At the MACE-MPA-0 (machine-learned potential) level, Mn5CoPd3Pt in P4mm shows a cell volume V of 145.9 Å³ and a number of atoms in the cell of 10.
At the r²SCAN+U+rVV10 level, Cs2CoI4 in Pnma shows a cell volume V (Z = 4) of 1260 Å³ and a volume per atom of 44.99 Å³.
According to LDA, LaLuO₃ in P6̄m2 has a cell volume V (Z = 1) of 95.80 Å³.
At the r²SCAN level, Cd₅ZnS₄TeSe in Pm shows a cell volume V of 316.7 Å³, a number of atoms in the cell of 12 and a volume per atom of 26.39 Å³.